DFT results

Calculations on Zn2Ca in Imma with DFT-r2SCAN yield a cell volume per atom of 20.6 Å^3/atom.

With DFT-HSE06, we obtain for WAlKO5 in C2/c a computed bandgap energy of 4.02 eV.

Calculations on CuGa3As2Se2 in P-4m2 with r2SCAN's bands fitted to HSE06's (with spin-orbit coupling) yield an E_CBM − E_VBM of the bands used (HSE06+SOC) of 0.97 eV.

With r2SCAN+U, we obtain for K2Cr3Cl2F6 in P21/c a bulk modulus B of 40 GPa.